Simulation summary

With r2SCAN, we obtain for V5W4Mn (P4/mmm) a reflectivity at 450 nm of 54 %, a reflectivity at 550 nm of 56 %, a reflectivity at 633 nm of 57 % and a reflectivity at 650 nm of 57 %.